Simulation summary

monoclinic Ag₂CuFeF₇(11-1) in C2/c, outermost layer F, subsurface F and F, from the bulk band edges by DFT-HSE06 => surface ionization potential (IP) 8.39 eV
orthorhombic Gd₃GaO₆ in Cmc2₁ by DFT-r2SCAN (remark: the magnetic order is undecided) => magnetic moment 0.00 μ_B/atom
tetragonal Al₂AsP(110) in I-42d by DFT-r2SCAN => surface formation energy 0.94 J/m^2
cubic Pd₃In in Pm-3m, ε = +2% along [001], all other strain components zero by DFT-r2SCAN => softest optical mode frequency at q = 0 (negative if unstable) 109.5 cm^-1
orthorhombic InAl₃N₄ in Pmn2₁ by DFT-HSE06 => calculated direct gap Eg^dir 3.93 eV, calculated band gap in the presence of spin-orbit coupling 3.93 eV
cubic ZrN (100)/cubic CoSi (100) by r2SCAN+rVV10 => interface separation energy 3.13 J/m^2, d_min (film–substrate) 2.14 Å, work function of ZrN minus that of CoSi -2.45 eV
tetragonal YCoSi₃ in I4mm by DFT-r2SCAN => product of resistivity and electron mean free path along the least favourable axis 19.1 ×10⁻¹⁶ Ω m²
tetragonal BaCa₂SbAs in P4mm by r2SCAN+rVV10 => absolute value of the nuclear quadrupole coupling constant of calcium 4.32 MHz, maximum calcium nuclear quadrupole resonance (NQR) frequency 0.920 MHz, Vzz(Sb) -0.103 ×10²¹ V/m², ηQ(Sb) 0.00, absolute value of the nuclear quadrupole coupling constant of antimony 1.35 MHz, maximum antimony nuclear quadrupole resonance (NQR) frequency 0.405 MHz
NbV2P in Cmcm by DFT-r2SCAN => length of lattice vector a 3.300 Å, lattice constant b 9.224 Å, c 7.354 Å, density ρ 6.698 g/cc, average nearest-neighbor distance 2.416 Å
tetragonal Hf₂MoAg in P4/mmm by DFT-r2SCAN => R(450 nm) 45 %, R(550 nm) 44 %, R(633 nm) 49 %, R(650 nm) 50 %
orthorhombic RbGdBeS₃ in Cmcm by r2SCAN+rVV10 => antiferromagnetic ordering temperature 4.1 K, mean-field ordering temperature 9.8 K, ΘCW -9.5 K, magnon bandwidth 0.73 meV, maximum magnon velocity 0.42 km/s
monoclinic CuAuF₆ in P2₁/c, at T = 300 K by DFT-r2SCAN => median mean free path of heat-carrying phonons 16 nm, median vg (heat carriers) 2.4 km/s, median relaxation time of heat-carrying phonons 6.4 ps
CuAl2-type iron digermanide by DFT-r2SCAN => bulk elastic modulus 118 GPa
adamantane (C₁₀H₁₆) in P-42₁c by r2SCAN+rVV10 shifted to the HSE06 gap => n(0) 1.65, clamped-ion dielectric permittivity ε(∞) 2.74, 589 nm refractive index 1.67, Δn(λ → ∞) 0.002, birefringence at a wavelength of 589 nm 0.002, Abbe no. 68
rhombohedral LiIn₂AsO₆ in R3 by DFT-r2SCAN => E_form -1.75 eV atom⁻¹
orthorhombic LaRu₂PN in Cmcm by DFT-r2SCAN => ħω_p 3.7 eV, RMS Fermi speed 0.36 ×10⁶ m/s, D(EF) including both spins 0.61 per eV per atom, electron-phonon interaction constant λel-ph 0.85, transport e-ph coupling strength (λtr) 0.86, phonon energy at which the cumulative transport electron-phonon coupling reaches half its total 15 meV
cubic Ag₃TaS₄ in P-43m by strained cells' levels (r2SCAN, without spin-orbit coupling) => deformation potential constant E1 for electrons 2.8 eV
Hf2RhAu3 in P4mm by DFT-r2SCAN => Tc with μ* = 0.10 1.7 K, Tc with μ* = 0.16 0.69 K
hexagonal Ru₄Rh₃(0001) in P6₃/m, 10.7 Å slab by HSE12 => DOS near EF (about ±0.2 eV) 0.824 states/eV per atom
two-layer Ni₂PTe₂ by r2SCAN+rVV10 (remark: this method failed a lab check: work of separation) => separation work 0.365 J/m^2
amorphous AlLiTiOx (Al:Li:Ti = 67:20:13) by r2SCAN+rVV10 (remark: a learned potential made the glass) => specific heat capacity in the harmonic approximation at 500 K 1.05 kJ/(kg K), specific heat capacity in the harmonic approximation at 600 K 1.10 kJ/(kg K)
InNbO4 in P2/c, Mg on In's site by DD-RSH-CAM => E_ZPL (electron capture, initial charge 0) 4.04 eV, lattice reorganization energy λ (e⁻ capture, initial q = 0) 1.69 eV, ⟨ħω⟩ (e⁻ capture, initial q = 0) 54 meV, lower-bound Huang-Rhys factor for capture of an electron by the defect with charge 0 31.2, classical ΔEb for nonradiative electron capture at charge 0 0.82 eV, Eem (radiative e⁻ capture, initial charge 0) 2.35 eV
rhombohedral Ca₄HfTa₃N₈ in R-3m by DFT-r2SCAN => ε″ (interband, 0.5 eV) 13, ε″ (interband, 0.75 eV) 3.9, ε″ (interband, 1 eV) 1.7, ε″ (interband, 1.25 eV) 1.1, ε″ (interband, 1.5 eV) 0.76, ε″ (interband, 2 eV) 3.2
In2Se in P-3m1, -0.5% biaxial strain in the (11-20) plane by DFT-PBEsol (remark: without LO-TO splitting) => highest optical phonon frequency at Γ 133 cm^-1